DFT results

Task: estimate the DFT-r2SCAN result for LiMg2FeTe4 (I-42m).
Answer: total spin moment per formula unit 0.00 μB

Q: What does r2SCAN+rVV10 give for monoclinic Se2SnSr (Pm)?
A: The total spin moment per formula unit is 0.00 μB.